{"compound": "IrPd2Zn", "space_group": "I4/mmm", "method": "PBEsol+DMFT", "electronic specific heat coefficient [mJ/(mol K²)]": 11.296}